Compound & Symmetry & Functional & Isochoric specific heat at 298 K [J/(g K)] \\
\hline
α-V$_{2}$CoO$_{6}$ & C2/m & r²SCAN+U & 0.635 \\
CoCs$_{3}$Cl$_{5}$ & I4/mcm & r²SCAN+U+rVV10 & 0.340 \\
SnSr$_{2}$O$_{2}$S$_{2}$ & C2/m & r2SCAN meta-GGA & 0.393 \\
InCs$_{3}$O$_{3}$ & P2$_{1}$/c & r²SCAN+rVV10 & 0.282 \\